DFT results

| formula | space group | case | method | energy of the lowest-lying plasmon mode within DMFT (polarisation-averaged or polarised along the best-conducting direction) [eV] |
|---|---|---|---|---|
| Sr5Ru2O9 | I4/mmm | double counting: following, bands: r2scan, kelvin: 600, wavelength: 633 | r2SCAN+DMFT at 600 K with no U on the anions, paramagnetic | 1.56 |